Simulation summary

Calculations on KLiMgSiS4 (I-4) with HSE06 yield a theoretical band gap Eg of 4.40 eV. Calculations on GaMo₄Te₄S₄ (F4̄3m) with r²SCAN yield a theoretical band gap Eg of 0.33 eV.